{"formula": "rhombohedral K3Sc3TcO8 (potassium scandium technetium oxide)", "sg": "R-3m", "xc": "r²SCAN", "net spin moment [μ_B/atom]": 0.00}
{"formula": "monoclinic intermetallic Sr2PdTl3", "sg": "Cm", "xc": "r²SCAN", "net spin moment [μ_B/atom]": 0.00}
{"formula": "tetragonal UNi4P2 (uranium nickel phosphide)", "sg": "P42/mnm", "xc": "r²SCAN", "net spin moment [μ_B/atom]": 0.00}
{"formula": "orthorhombic chromium diboride", "sg": "Cmmm", "case": "parallel spin configuration", "xc": "r²SCAN", "net spin moment [μ_B/atom]": 0.64}
{"formula": "tetragonal CuZnS2 (copper zinc sulfide)", "sg": "I-42d", "xc": "r²SCAN", "net spin moment [μ_B/atom]": 0.00}
{"formula": "orthorhombic dicalcium cuprate", "sg": "Immm", "xc": "rVV10", "remark": "in its own antiferromagnetic order", "net spin moment [μ_B/atom]": 0.00}
{"formula": "tetragonal WCoNi2Ge2 (tungsten cobalt nickel germanide)", "sg": "P4mm", "xc": "optPBE-vdW", "net spin moment [μ_B/atom]": 0.15}
{"formula": "tetragonal intermetallic ScMn3Ag12", "sg": "P4/mmm", "xc": "GGA-PBEsol", "remark": "not the ground state", "net spin moment [μ_B/atom]": 0.83}